First-principles data

Crystal, Space group, Method, Cell volume V [Å³], Number of atoms in the cell
Ti2AsF, "Cmcm, orthorhombic", r2SCAN+rVV10, 241.0, 16